Task: estimate the HSE06 result for Cl on O's site next to Nb on Zr's site in monoclinic ZrO2 (P21/c).
Answer: metastable E(4+/3+) - E_VBM 0.67 eV, metastable E_CBM - E(4+/3+) 4.54 eV, metastable E(3+/2+) - E_VBM 0.16 eV and metastable E_CBM - E(3+/2+) 5.05 eV

Task: estimate the HSE06 result for Ga on Hf's site next to Sr on Hf's site in HfZrO4 (Pc) (an ordered alloy) (remark: the host may rearrange around Ga_Hf–Sr_Hf(-1)).
Answer: metastable E(−/2−) - E_VBM 2.13 eV and metastable E_CBM - E(−/2−) 3.45 eV

Q: What does r2SCAN give for a pair made of an aluminum substitutional on hafnium and a silicon substitutional on hafnium in monoclinic HfO₂?
A: The metastable E(−/2−) - E_VBM is 4.58 eV.